Computed values

tetragonal LaCmO<sub>2</sub>Cl<sub>2</sub> (P4mm) by DFT (r2SCAN) → field gradient Vzz (La) 3.69 ×10²¹ V/m², field gradient's asymmetry (La) 0.00, quadrupole coupling size (La) 18.4 MHz, highest NQR line (La) 3.94 MHz, field gradient Vzz (O) -1.07 ×10²¹ V/m², field gradient's asymmetry (O) 0.94
orthorhombic SrO<sub>3</sub> (Aea2) by DFT (r2SCAN) → field gradient Vzz (Sr) -5.32 ×10²¹ V/m², field gradient's asymmetry (Sr) 0.42, quadrupole coupling size (Sr) 39.2 MHz, highest NQR line (Sr) 6.44 MHz
tetragonal Ni<sub>2</sub>FeSi (P4/mmm) by DFT (r2SCAN) → field gradient Vzz (Si) 1.06 ×10²¹ V/m², field gradient's asymmetry (Si) 0.00
monoclinic LaAcI<sub>5</sub> (P2<sub>1</sub>/m) by r2SCAN+rVV10 → field gradient Vzz (La) 5.50 ×10²¹ V/m², field gradient's asymmetry (La) 0.07, quadrupole coupling size (La) 27.4 MHz, highest NQR line (La) 5.87 MHz, field gradient Vzz (Ac) -7.92 ×10²¹ V/m², field gradient's asymmetry (Ac) 0.20
rhombohedral Cu<sub>2</sub>Au<sub>4</sub>AlSn (R-3m) by DFT (r2SCAN) → field gradient Vzz (Cu) 0.76 ×10²¹ V/m², field gradient's asymmetry (Cu) 0.00, quadrupole coupling size (Cu) 4.03 MHz, highest NQR line (Cu) 2.01 MHz, field gradient Vzz (Al) -0.41 ×10²¹ V/m², field gradient's asymmetry (Al) 0.00
CdNpMoO6 (P42nm) by r2SCAN+U → field gradient Vzz (Cd) -5.99 ×10²¹ V/m², field gradient's asymmetry (Cd) 0.98, field gradient Vzz (Mo) -9.36 ×10²¹ V/m², field gradient's asymmetry (Mo) 0.50, quadrupole coupling size (Mo) 4.98 MHz, highest NQR line (Mo) 1.43 MHz
monoclinic Ca<sub>2</sub>Ni<sub>2</sub>Ge<sub>2</sub>N (C2/m) by DFT (r2SCAN) → field gradient Vzz (Ca) -1.53 ×10²¹ V/m², field gradient's asymmetry (Ca) 0.90, quadrupole coupling size (Ca) 1.51 MHz, highest NQR line (Ca) 0.295 MHz, field gradient Vzz (Ni) -1.05 ×10²¹ V/m², field gradient's asymmetry (Ni) 0.97
Co2Sn13 (P-1) by DFT (r2SCAN) → field gradient Vzz (Co) -0.39 ×10²¹ V/m², field gradient's asymmetry (Co) 0.59, quadrupole coupling size (Co) 3.95 MHz, highest NQR line (Co) 0.816 MHz
tetragonal SrRuIrAs<sub>2</sub> (I-4m2) by DFT (r2SCAN) → field gradient Vzz (As) 4.67 ×10²¹ V/m², field gradient's asymmetry (As) 0.58, quadrupole coupling size (As) 35.1 MHz, highest NQR line (As) 18.5 MHz
triclinic CuAm<sub>2</sub>(SO<sub>4</sub>)<sub>2</sub>(TeO<sub>3</sub>)<sub>2</sub> (P-1) by r2SCAN+U → field gradient Vzz (S) -1.73 ×10²¹ V/m², field gradient's asymmetry (S) 0.99, quadrupole coupling size (S) 2.90 MHz, highest NQR line (S) 1.67 MHz
triclinic PbBi<sub>6</sub>O<sub>4</sub>(PO<sub>4</sub>)<sub>4</sub> (P-1) by DFT (r2SCAN) → field gradient Vzz (Pb) 7.08 ×10²¹ V/m², field gradient's asymmetry (Pb) 0.82
monoclinic Sc<sub>4</sub>W<sub>2</sub>Ga<sub>3</sub>C<sub>3</sub> (C2/c) by DFT (r2SCAN) → field gradient Vzz (W) 12.4 ×10²¹ V/m², field gradient's asymmetry (W) 0.60
orthorhombic Ca<sub>4</sub>AuSnN<sub>2</sub> (Amm2) by DFT (r2SCAN) → field gradient Vzz (Sn) 21.0 ×10²¹ V/m², field gradient's asymmetry (Sn) 0.41
orthorhombic LaY<sub>2</sub>Pt<sub>2</sub>AgIn<sub>3</sub> (Amm2) by DFT (r2SCAN) → field gradient Vzz (La) 5.74 ×10²¹ V/m², field gradient's asymmetry (La) 0.55, quadrupole coupling size (La) 28.6 MHz, highest NQR line (La) 5.94 MHz, field gradient Vzz (Y) 4.83 ×10²¹ V/m², field gradient's asymmetry (Y) 0.22
orthorhombic FrCoAlF<sub>6</sub> (Imma) by r2SCAN+U → field gradient Vzz (Fr) -1.50 ×10²¹ V/m², field gradient's asymmetry (Fr) 0.77, field gradient Vzz (Co) 9.28 ×10²¹ V/m², field gradient's asymmetry (Co) 0.38, quadrupole coupling size (Co) 94.3 MHz, highest NQR line (Co) 19.9 MHz
triclinic Ag<sub>3</sub>ClF<sub>3</sub> (P-1) by DFT (r2SCAN) → field gradient Vzz (Cl) 11.9 ×10²¹ V/m², field gradient's asymmetry (Cl) 0.30, quadrupole coupling size (Cl) 23.4 MHz, highest NQR line (Cl) 11.9 MHz